Compound	Space group	Functional	In 5s PDOS at E$_{F}$ (states/eV/In atom)	In 5p PDOS at E$_{F}$ (states/eV/In atom)	Sn 5s PDOS at E$_{F}$ (states/eV/Sn atom)	Sn 5p PDOS at E$_{F}$ (states/eV/Sn atom)
Sn$_{4}$In$_{3}$Mg	No. 123	DFT-r2SCAN	0.15	0.22	0.073	0.47